DFT results

| Compound | Symmetry | Case | Functional | Remark | Result | measured |
|---|---|---|---|---|---|---|
| Os<sub>2</sub>FeO<sub>8</sub> | P-3, No. 147 | - | r²SCAN+rVV10 | - | energy above hull 164 meV/atom; cohesive energy 5.14 eV/atom; states at Fermi level 0.45 per eV per atom; unenhanced Sommerfeld coefficient 11.8 mJ/(mol K²); density 5.85 g/cm³; formation energy with spin-orbit coupling -1.062 eV/atom | - |
| amorphous La50Hf40Bi10 oxide | - | - | r²SCAN+rVV10 | a learned potential made the glass | vibrational entropy at 300 K 2.95 k_B per atom; zero-point energy 55.9 meV/atom | - |
| B<sub>2</sub>S<sub>3</sub> | P2<sub>1</sub>/c, No. 14 | - | r²SCAN+rVV10 | - | isochoric heat capacity (50 K) 23.5 J/(mol K); isochoric heat capacity (100 K) 42.0 J/(mol K); isochoric heat capacity (200 K) 69.0 J/(mol K); isochoric heat capacity (298 K) 86.5 J/(mol K); isochoric heat capacity (600 K) 110.5 J/(mol K); isochoric heat capacity (1000 K) 119.0 J/(mol K) | B2S3 (phase not stated): heat capacity = 111.7 J/(mol K) (298 K) |
| InAlS2 | C2/m | - | r²SCAN+rVV10 | - | isochoric heat capacity (50 K) 28.4 J/(mol K); isochoric heat capacity (100 K) 52.0 J/(mol K); isochoric heat capacity (200 K) 76.8 J/(mol K); isochoric heat capacity (298 K) 87.6 J/(mol K); isochoric heat capacity (600 K) 96.4 J/(mol K); isochoric heat capacity (1000 K) 98.4 J/(mol K) | - |
| Ir<sub>5</sub>Zr<sub>4</sub>Mg | P4/mmm, No. 123 | - | DFT-r2SCAN | - | energy above hull 87 meV/atom; cohesive energy 6.84 eV/atom; states at Fermi level 0.54 per eV per atom; unenhanced Sommerfeld coefficient 12.7 mJ/(mol K²); density 12.93 g/cm³; formation energy with spin-orbit coupling -0.815 eV/atom | - |
| Ga<sub>2</sub>Ru<sub>4</sub>MnMg | P4/mmm, No. 123 | - | DFT-r2SCAN | - | energy above hull 59 meV/atom; cohesive energy 4.70 eV/atom; states at Fermi level 0.69 per eV per atom; unenhanced Sommerfeld coefficient 13.12 mJ/(mol K²); density 9.48 g/cm³ | - |
| IrNiSr<sub>2</sub> | R3m, No. 160 | - | r²SCAN+rVV10 | - | energy above hull 0.0 meV/atom; cohesive energy 4.27 eV/atom; states at Fermi level 1.07 per eV per atom; unenhanced Sommerfeld coefficient 10.04 mJ/(mol K²); density 5.90 g/cm³; formation energy with spin-orbit coupling -0.160 eV/atom | - |
| Co4Ni | I4/m | (110) surface, 7.7 Å film | PBEsol+DMFT | - | electronic heat capacity coefficient γ 124.45 mJ/(mol K²) | - |
| BaCa14Y | Amm2 | - | DFT-r2SCAN | - | energy above hull 36 meV/atom; cohesive energy 2.17 eV/atom; states at Fermi level 0.69 per eV per atom; unenhanced Sommerfeld coefficient 25.9 mJ/(mol K²); density 1.88 g/cm³ | - |
| BaO<sub>2</sub>F<sub>3</sub> | P-1, No. 2 | - | r²SCAN+rVV10 | - | isochoric heat capacity (50 K) 40.8 J/(mol K); isochoric heat capacity (100 K) 84.0 J/(mol K); isochoric heat capacity (200 K) 119.4 J/(mol K); isochoric heat capacity (298 K) 130.2 J/(mol K); isochoric heat capacity (600 K) 141.0 J/(mol K); isochoric heat capacity (1000 K) 145.8 J/(mol K) | - |
| AlTi<sub>2</sub>N | P6<sub>3</sub>/mmc, No. 194 | - | PBEsol+DMFT | - | electronic heat capacity coefficient γ 5.204 mJ/(mol K²) | Sommerfeld coefficient = 5.92 mJ/(mol K²) (MAX phase, low-temperature heat capacity) |
| ScZrTi2Bi2 | I4mm | - | PBEsol+DMFT | - | electronic heat capacity coefficient γ 16.938 mJ/(mol K²) | - |
| TaVAl | Amm2 | - | DFT-r2SCAN | - | cohesive energy 5.67 eV/atom; states at Fermi level 0.65 per eV per atom; unenhanced Sommerfeld coefficient 4.62 mJ/(mol K²); density 9.33 g/cm³; formation energy with spin-orbit coupling -0.267 eV/atom | - |
| Ni<sub>6</sub>Nb<sub>7</sub> μ phase | - | - | DFT-r2SCAN | - | energy above hull 0.0 meV/atom; cohesive energy 5.82 eV/atom; states at Fermi level 0.98 per eV per atom; unenhanced Sommerfeld coefficient 29.9 mJ/(mol K²); density 8.95 g/cm³ | - |
| Ga<sub>6</sub>PtSr | P4/mmm, No. 123 | - | DFT-r2SCAN | - | energy above hull 0.0 meV/atom; cohesive energy 3.62 eV/atom; states at Fermi level 0.26 per eV per atom; unenhanced Sommerfeld coefficient 4.88 mJ/(mol K²); density 7.50 g/cm³; formation energy with spin-orbit coupling -0.548 eV/atom | - |
| CrBeCs<sub>2</sub>S<sub>4</sub> | Fddd, No. 70 | - | r²SCAN+rVV10 | - | vibrational entropy (50 K) 50.4 J/(mol K); vibrational entropy (100 K) 114.4 J/(mol K); vibrational entropy (200 K) 208.8 J/(mol K); vibrational entropy (298 K) 276.0 J/(mol K); vibrational entropy (600 K) 405.6 J/(mol K); vibrational entropy (1000 K) 505.6 J/(mol K) | - |